First-principles data

When Ba3MnHf2O9 (space group P-3m1) is calculated with r2SCAN+U and HSE06, the highest polar longitudinal optical phonon frequency is 797 1/cm.